Computed values

SnPbS₄ (P2₁/c) by PET-OMat-S (machine-learned potential) => bulk modulus 39 GPa
La3BiFe4O12 (R3) by r2SCAN+U => bulk modulus 159 GPa
ordered Hf₀.₅Ti₀.₅Si (Pmn2₁) by DFT-r2SCAN => bulk modulus 157 GPa
Ni3PdO6 (R3) by r2SCAN+U => bulk modulus 205 GPa
ordered Mg₀.₅Zn₀.₅Se (I4̄2d) by r2SCAN+rVV10 => bulk modulus 58 GPa
Sn3VMo3SbO16 (Pm) by DFT-r2SCAN => bulk modulus 20 GPa
hematite (Fe₂O₃) by optB86b-vdW => bulk modulus 177 GPa; vs expt.: bulk modulus 207 GPa (hematite)
MgMn₂(PO₄)₂ (P1̄) by r2SCAN+U => bulk modulus 81 GPa
Ba2IrO4 (P4/mmm) by DFT-r2SCAN => bulk modulus 63 GPa
CsLiHgTe₂ (I4̄m2) by DFT (LDA) => bulk modulus 25 GPa
CaTiMo(PO₄)₃ (R3c) by r2SCAN+U => bulk modulus 127 GPa
LaFe₂C₂ (I4/mmm) by DFT-PBEsol => bulk modulus 170 GPa
Mn₂WSi (Ama2) by DFT-r2SCAN => bulk modulus 282 GPa
La₄CuAg₂Ga (R3̄m) by SevenNet-l3i5 (machine-learned potential) => bulk modulus 47 GPa
La₂NiGaO₆ (C2/m) by r2SCAN+U => bulk modulus 165 GPa
CrV₂S₄ (C2/m) by DFT-r2SCAN => bulk modulus 84 GPa
C₁₈H₁₂F₄ (P1̄) by r2SCAN+rVV10 => bulk modulus 13 GPa
La₅Pb₃P (P6₃/mcm) by DFT-r2SCAN => bulk modulus 53 GPa
C₁₁H₁₀N₂O₄ (P1̄) by r2SCAN+rVV10 => bulk modulus 14 GPa
RhAs3 (Im-3) by OFR2 => bulk modulus 136 GPa; vs expt.: bulk modulus 130 GPa (skutterudite)
CeRu2P2 (I4/mmm) by DFT-r2SCAN => bulk modulus 141 GPa
Cr₆CN₂ (P3̄1m) by DFT-r2SCAN => bulk modulus 171 GPa
Sr4PdZn3 (Pmm2) by DFT-r2SCAN => bulk modulus 28 GPa
wurtzite MnO by DFT-r2SCAN => bulk modulus 118 GPa; vs expt.: MnO (Fm-3m): bulk modulus 144 GPa (298 K, isothermal)